Ba6Bi2SbAt3 (C2/m)
functional: r2SCAN+rVV10
mean atomic volume: 47 A^3/atom

RuCrIr6 (P4/mmm)
functional: DFT-PBEsol
remark: not the ground state
ρ: 19.82 g/cm3
nearest-neighbor distance averaged over all atoms: 2.675 Å
unit-cell parameter a: 3.796 Å
unit-cell parameter c: 7.595 Å
average distance from the Cr site to its 12 nearest neighbors: 2.676 Å